Simulation summary

When orthorhombic TaNbCr4C4N2 in Imm2, #44 is calculated with RPA@r2SCAN, the energy of mixing from NbCr2C2N and TaCr2C2N in the Amm2 structure is -1.506 meV/atom.